DFT results

SnSi₇ (P4̄3m, #215) by PBE → conventional cell volume 176.9 Å³, number of atoms in the cell 8
CaIn₂PbI₆ (R3, #146) by PET-OMat-S (machine-learned potential) → unit cell volume (hexagonal axes) 1385 Å³, number of atoms in the cell 30, volume per atom 46.18 Å³
HoPtBi (P4₂/mmc, #131) by SevenNet-0 (machine-learned potential) → unit cell volume 155.4 Å³, number of formula units Z 2
Ba₂SnTiO₆ (P4/mmm, #123) by PBEsol → unit-cell volume 134.0 Å³, number of atoms in the cell 10
Sr2LiO2Br (R-3m) by SevenNet-0 (machine-learned potential) → unit-cell volume (hexagonal axes) 412.4 Å³, number of atoms in the cell 18
Zn₄Sn₂SiGeN₈ (P1, #1) by PBE → cell volume (16 atoms) 199.6 Å³, volume per atom 12.48 Å³
Ni2Cu3 (C2/m) by SevenNet-l3i5 (machine-learned potential) → unit cell volume 113.1 Å³, number of atoms in the cell 10
Sc₃InN₄ (I4/mmm, #139) by r2SCAN → volume of the conventional unit cell 188.6 Å³, number of formula units Z 2
InGaNSb (Pmn2₁, #31) by PBEsol → unit-cell volume (Z = 2) 167.4 Å³, volume per atom 20.92 Å³
Nb₂WSi₂ (P4/mbm, #127) by r2SCAN → unit-cell volume 152.8 Å³, number of atoms in the cell 10
RbRhTe₂ (R3̄m, #166) by r2SCAN → volume of the unit cell (hexagonal axes) 354.4 Å³, number of formula units Z 3, volume per atom 29.53 Å³
Sc₂ZnAl₃ (Pmm2, #25) by PBEsol → cell volume V (Z = 1) 105.7 Å³, volume per atom 17.62 Å³
TiW₂N₄ (Pmma, #51) by r2SCAN → unit-cell volume 146.2 Å³, number of formula units Z 2
BiCu2Se3 (Cc) by r2SCAN+rVV10 → unit cell volume 564.0 Å³, number of formula units Z 4
HfIr3H (P4mm) by r2SCAN → unit-cell volume 63.60 Å³, number of atoms in the cell 5
cementite-type Co₃C by PBEsol → conventional cell volume 140.0 Å³, number of atoms in the cell 16
SbTaO4 (Cmmm) by MACE-MPA-0+D3(BJ) (machine-learned potential) → cell volume V 166.1 Å³, number of atoms in the cell 12
HfAg₄Au₄ (Cm, #8) by PBEsol → cell volume V 310.0 Å³, number of formula units Z 2, volume per atom 17.22 Å³
Hf₂PbC MAX phase by r2SCAN → cell volume (8 atoms) 143.6 Å³, volume per atom 17.95 Å³
fcc Ag by EAM (force field) → unit cell volume 68.40 Å³, number of atoms in the cell 4
B20 RuGe (P2₁3, #198) by PBE → volume of the unit cell 116.9 Å³, number of formula units Z 4
ZrPtNi4 (F-43m) by N12 → volume of the unit cell (24 atoms) 301.5 Å³
rock-salt ZrN (Fm3̄m, #225) by WC → unit cell volume 94.11 Å³, number of formula units Z 4
SrGa2GeN4 (P31) by r2SCAN → unit cell volume (24 atoms) 306.7 Å³
Mg₂Ge₂PSb₃ (C2, #5) by r2SCAN+D3(BJ) → unit-cell volume 452.2 Å³, number of formula units Z 2, volume per atom 28.27 Å³
ScV₂O₆ (P1, #1) by r2SCAN+U → volume of the unit cell 193.3 Å³, number of formula units Z 2
WReFe2Pt4 (P4/mmm) by r2SCAN → unit cell volume (8 atoms) 114.6 Å³
AlPS₄ (I4̄, #82) by LDA → unit cell volume (12 atoms) 248.1 Å³
NiPtS₂ (P4₂/mmc, #131) by r2SCAN+rVV10 → unit cell volume 137.8 Å³, number of atoms in the cell 8, volume per atom 17.23 Å³
Ba2CuS3 (P-6) by PBEsol → cell volume V (6 atoms) 200.3 Å³
EuBe₂Ge₂ (I4/mmm, #139) by r2SCAN → unit cell volume 163.6 Å³, number of formula units Z 2
K2NiAs2 (Cmcm) by LDA → unit cell volume (Z = 4) 471.3 Å³